Simulation summary

[r2SCAN] RhCu3H in P3m1: unit cell volume (Z = 4) = 204.8 Å³
[PBEsol] Al2 As1 Ga1 In1 Sb3 in Pm, no. 6: unit cell volume = 228.9 Å³, number of atoms in the cell = 8
[r2SCAN] K1 Mo2 N12 Nb1 Si6 in R32, no. 155: unit cell volume (hexagonal axes) = 793.3 Å³, number of atoms in the cell = 66, volume per atom = 12.02 Å³
[MACE-MPA-0 (machine-learned potential)] Ni1 Si1 Ti1 in P4/nmm, no. 129: unit cell volume = 80.56 Å³, number of atoms in the cell = 6, volume per atom = 13.43 Å³
[BEEF-vdW] Mo1 Zn2 in R-3m, no. 166: unit cell volume (hexagonal axes, Z = 3) = 138.3 Å³
[PBE] Au1 In1 Y1 in P-62m, no. 189: unit cell volume = 209.2 Å³, number of atoms in the cell = 9
[AM05] GaSc3N4 in P-43m: unit cell volume = 108.3 Å³, number of formula units Z = 1
[SOGGA] NaSnCl3 in Pm: unit cell volume (Z = 1) = 159.7 Å³, volume per atom = 31.94 Å³
[PBE+D3(BJ)] Bi3 Sb1 Te6 in Cm, no. 8: unit cell volume = 662.1 Å³, number of formula units Z = 2
[r2SCAN+U] F6 Fe2 Na1 in P-31c, no. 163: unit cell volume = 234.0 Å³, number of atoms in the cell = 18
[PBE] As3 Fe2 Sr2 in C2/m, no. 12: unit cell volume (28 atoms) = 645.7 Å³
[PET-OMat-S+D3(BJ) (machine-learned potential)] As1 In4 N1 P1 Sb1 in Cm, no. 8: unit cell volume (Z = 2) = 404.6 Å³, volume per atom = 25.29 Å³